| Compound | Space group | Method | Remark | Result |
|---|---|---|---|---|
| cubic CaZnSn | F-43m | hybrid DFT (HSE06) | - | volume of the unit cell 300.7 Å³; number of formula units Z 4 |
| Y2VIr3 | R-3m | DFT (r2SCAN) | - | volume of the unit cell (hexagonal axes, Z = 3) 319.0 Å³; volume per atom 17.72 Å³ |
| Mo15Se19 | P63/m | DFT (r2SCAN) | - | volume of the unit cell (Z = 2) 1583 Å³ |
| trigonal ZrMo3Se2Te6 | P3m1 | BEEF-vdW | - | volume of the unit cell 321.6 Å³; number of atoms in the cell 12 |
| LaSmCuO4 | I4mm | MACE-MPA-0 (machine-learned potential) | - | volume of the unit cell 195.9 Å³; number of atoms in the cell 14 |
| GaAl3As4 | I-42m | DFT-PBEsol | - | volume of the unit cell 366.2 Å³; number of formula units Z 2 |
| hexagonal Zr4CrAlN2 | P-6m2 | DFT-PBEsol | doubtful | volume of the unit cell 123.0 Å³; number of atoms in the cell 8 |
| MnCo4Ni | P-6 | DFT (r2SCAN) | - | volume of the unit cell 66.60 Å³; number of formula units Z 1 |
| FeSi2 | Cmce | DFT (r2SCAN) | - | volume of the unit cell 586.6 Å³; number of formula units Z 16 |
| Co3Au2AgPb2 | Amm2 | PET-OMat-S (machine-learned potential) | - | volume of the unit cell 301.8 Å³; number of formula units Z 2 |
| monoclinic ordered Hf1.5Ti0.5O | C2/m | hybrid DFT (HSE06) | - | volume of the unit cell (24 atoms) 347.7 Å³ |
| monoclinic Fe4Pt3Ni2 | C2/m | PET-OMat-S (machine-learned potential) | - | volume of the unit cell 234.9 Å³; number of formula units Z 2 |
| Pb3C2Ge | Cmc21 | PET-OMAD-S (machine-learned potential) | - | volume of the unit cell 525.3 Å³; number of atoms in the cell 24 |
| Na2B8O13 | P21/c | B3LYP | - | volume of the unit cell (92 atoms) 1030 Å³; volume per atom 11.20 Å³ |
| Mg14Si5O24 | Pbam | DFT (r2SCAN) | - | volume of the unit cell (86 atoms) 837.4 Å³ |
| tetragonal SrRh3As | P4mm | DFT-PBE | - | volume of the unit cell 93.70 Å³; number of atoms in the cell 5 |
| orthorhombic ZrPt | Pmma | DFT-PBEsol | - | volume of the unit cell 70.97 Å³; number of formula units Z 2 |
| KBaSeBr | P4/mmm | DFT (r2SCAN) | - | volume of the unit cell 144.9 Å³; number of atoms in the cell 4; volume per atom 36.24 Å³ |
| monoclinic Ag3Au5In | C2/m | DFT (r2SCAN) | - | volume of the unit cell (36 atoms) 641.9 Å³ |
| monoclinic ordered Ge0.75Si0.25O2 | P2/m | DFT (r2SCAN) | - | volume of the unit cell 107.4 Å³; number of atoms in the cell 12 |
| trigonal LiIrS2 | P-3m1 | PET-OMat-S (machine-learned potential) | - | volume of the unit cell (Z = 1) 64.41 Å³ |
| B2 VRu | Pm-3m | DFT (r2SCAN) | - | volume of the unit cell 26.90 Å³; number of formula units Z 1; volume per atom 13.45 Å³ |
| Hf2Zr3O10 | C2/m | DFT-PBEsol | - | volume of the unit cell 321.6 Å³; number of formula units Z 2; volume per atom 10.72 Å³ |
| AgScMoO5 | P212121 | DFT (r2SCAN) | - | volume of the unit cell 452.2 Å³; number of formula units Z 4 |
| monoclinic In2CrO3 | Cm | r²SCAN+U | - | volume of the unit cell (24 atoms) 350.6 Å³ |
| orthorhombic NbMo | Cmmm | DFT-PBE | - | volume of the unit cell 67.15 Å³; number of formula units Z 2; volume per atom 16.79 Å³ |
| tetragonal Hf2Nb2In | I4/mmm | DFT (r2SCAN) | - | volume of the unit cell (10 atoms) 202.6 Å³; volume per atom 20.26 Å³ |
| tetragonal Sb4AlNAs4 | I-4 | SG4 | - | volume of the unit cell (Z = 2) 460.1 Å³ |
| CdInAsS | R3m | hybrid DFT (HSE06) | - | volume of the unit cell (hexagonal axes) 324.9 Å³; number of formula units Z 3; volume per atom 27.08 Å³ |
| tetragonal Ca2TiRuO6 | P4/mmm | DFT-PBEsol | - | volume of the unit cell (10 atoms) 113.7 Å³ |
| hexagonal HfWN2 | P-6m2 | SevenNet-l3i5 (machine-learned potential) | - | volume of the unit cell (4 atoms) 45.10 Å³ |
| cubic CaPtH6 | F-43m | DFT (r2SCAN) | - | volume of the unit cell (32 atoms) 357.8 Å³ |